Sc2AsTe (space group P63/mmc) by r2SCAN -> mean phonon frequency (Sc) 195 cm-1, mean phonon frequency (As) 173 cm-1, mean phonon frequency (Te) 116 cm-1
Cs1 Er1 S4 Si1 (space group #19) by r2SCAN+rVV10 -> mean phonon frequency (Cs) 56 cm-1, mean phonon frequency (Er) 99 cm-1, mean phonon frequency (Si) 405 cm-1, mean phonon frequency (S) 247 cm-1
B33 nitinol by r2SCAN -> mean phonon frequency (Ti) 213 cm-1, mean phonon frequency (Ni) 178 cm-1
radium manganese chloride (Ra₂MnCl₆) (space group #14) by r2SCAN+U+rVV10 -> mean phonon frequency (Ra) 64 cm-1, mean phonon frequency (Mn) 153 cm-1, mean phonon frequency (Cl) 152 cm-1
Al1 B2 Ga1 O6 (space group #148) by r2SCAN -> mean phonon frequency (Ga) 229 cm-1, mean phonon frequency (Al) 407 cm-1, mean phonon frequency (B) 917 cm-1, mean phonon frequency (O) 570 cm-1
erbium iridium germanide (Er₄Ir₇Ge₆) (space group #229) by r2SCAN -> mean phonon frequency (Er) 109 cm-1, mean phonon frequency (Ir) 129 cm-1, mean phonon frequency (Ge) 202 cm-1
O6 P2 Rb2 Sr1 (space group #12) by r2SCAN -> mean phonon frequency (Rb) 82 cm-1, mean phonon frequency (Sr) 148 cm-1, mean phonon frequency (P) 600 cm-1, mean phonon frequency (O) 447 cm-1
vuagnatite (CaAlSiO₄(OH)) by r2SCAN -> mean phonon frequency (Ca) 237 cm-1, mean phonon frequency (Al) 415 cm-1, mean phonon frequency (H) 1632 cm-1, mean phonon frequency (Si) 582 cm-1, mean phonon frequency (O) 515 cm-1
magnesium cadmium zinc sulfide (MgCdZn₂S₄) (space group #121) by r2SCAN -> mean phonon frequency (Mg) 268 cm-1, mean phonon frequency (Cd) 103 cm-1, mean phonon frequency (Zn) 143 cm-1, mean phonon frequency (S) 259 cm-1
scandium oxyiodide (space group #12) by r2SCAN+rVV10 -> mean phonon frequency (Sc) 259 cm-1, mean phonon frequency (O) 448 cm-1, mean phonon frequency (I) 83 cm-1
strontium manganese oxide (Sr₆Mn₅O₁₅) (space group #155) by r2SCAN+U -> mean phonon frequency (Sr) 130 cm-1, mean phonon frequency (Mn) 317 cm-1, mean phonon frequency (O) 410 cm-1
GdLu7O12 (space group I212121) by r2SCAN -> mean phonon frequency (Gd) 152 cm-1, mean phonon frequency (Lu) 142 cm-1, mean phonon frequency (O) 420 cm-1
barium digermanate (space group #64) by r2SCAN -> mean phonon frequency (Ba) 111 cm-1, mean phonon frequency (Ge) 284 cm-1, mean phonon frequency (O) 468 cm-1
scheelite samarium vanadate by r2SCAN -> mean phonon frequency (Sm) 134 cm-1, mean phonon frequency (V) 410 cm-1, mean phonon frequency (O) 436 cm-1
NaSr3PdO6 (space group R-3c) by r2SCAN -> mean phonon frequency (Na) 225 cm-1, mean phonon frequency (Sr) 139 cm-1, mean phonon frequency (Pd) 255 cm-1, mean phonon frequency (O) 369 cm-1
scandium copper germanide (ScCuGe) (space group #189) by r2SCAN -> mean phonon frequency (Sc) 214 cm-1, mean phonon frequency (Cu) 140 cm-1, mean phonon frequency (Ge) 180 cm-1
Ba4 Ge1 I4 (space group #12) by r2SCAN+rVV10 -> mean phonon frequency (Ba) 78 cm-1, mean phonon frequency (Ge) 117 cm-1, mean phonon frequency (I) 61 cm-1
B4 Ba2 O11 Sc2 (space group #15) by r2SCAN -> mean phonon frequency (Ba) 94 cm-1, mean phonon frequency (Sc) 285 cm-1, mean phonon frequency (B) 894 cm-1, mean phonon frequency (O) 480 cm-1
O6 P2 Pt1 (space group #53) by r2SCAN -> mean phonon frequency (Pt) 142 cm-1, mean phonon frequency (P) 635 cm-1, mean phonon frequency (O) 562 cm-1
vanadium molybdenum sulfide (V₃MoS₈) (space group #8) by r2SCAN+rVV10 -> mean phonon frequency (V) 272 cm-1, mean phonon frequency (Mo) 218 cm-1, mean phonon frequency (S) 288 cm-1
Li4Ca(BO3)2 (space group Pnnm) by r2SCAN -> mean phonon frequency (Li) 417 cm-1, mean phonon frequency (Ca) 231 cm-1, mean phonon frequency (B) 899 cm-1, mean phonon frequency (O) 476 cm-1
Ag2 Ge1 Hg1 S3 Se1 (space group #8) by r2SCAN -> mean phonon frequency (Ag) 68 cm-1, mean phonon frequency (Hg) 53 cm-1, mean phonon frequency (Ge) 198 cm-1, mean phonon frequency (Se) 145 cm-1, mean phonon frequency (S) 246 cm-1
N11 Si6 Sm3 (space group #100) by r2SCAN -> mean phonon frequency (Sm) 132 cm-1, mean phonon frequency (Si) 542 cm-1, mean phonon frequency (N) 609 cm-1
orthorhombic Tb₂TiO₅ by r2SCAN -> mean phonon frequency (Tb) 138 cm-1, mean phonon frequency (Ti) 371 cm-1, mean phonon frequency (O) 429 cm-1
Cu2PO4 (space group P-1) by r2SCAN -> mean phonon frequency (Cu) 167 cm-1, mean phonon frequency (P) 622 cm-1, mean phonon frequency (O) 508 cm-1
potassium silver oxide (KAgO) (space group #139) by r2SCAN -> mean phonon frequency (K) 134 cm-1, mean phonon frequency (Ag) 114 cm-1, mean phonon frequency (O) 371 cm-1
manganese chromium vanadium oxide (MnCrV₄O₁₂) (space group #1) by r2SCAN+U -> mean phonon frequency (Mn) 190 cm-1, mean phonon frequency (Cr) 280 cm-1, mean phonon frequency (V) 383 cm-1, mean phonon frequency (O) 419 cm-1
As1 Li2 Na1 O4 (space group #31) by r2SCAN -> mean phonon frequency (Na) 197 cm-1, mean phonon frequency (Li) 421 cm-1, mean phonon frequency (As) 329 cm-1, mean phonon frequency (O) 455 cm-1
barium copper silicide (BaCu₉Si₄) (space group #140) by r2SCAN -> mean phonon frequency (Ba) 119 cm-1, mean phonon frequency (Cu) 163 cm-1, mean phonon frequency (Si) 268 cm-1
barium phosphide (BaP₈) (space group #2) by r2SCAN -> mean phonon frequency (Ba) 79 cm-1, mean phonon frequency (P) 286 cm-1
half-Heusler TmPtSb by r2SCAN -> mean phonon frequency 118 cm-1, Debye temperature of the mean phonon frequency 227 K, widest phonon gap 0 cm-1, zero point energy 22.0 meV/atom, isochoric specific heat at 298 K 0.150 J/(g K)
BaCa2Te3 (space group P-3m1) by r2SCAN+rVV10 -> mean phonon frequency (Ba) 87 cm-1, mean phonon frequency (Ca) 153 cm-1, mean phonon frequency (Te) 89 cm-1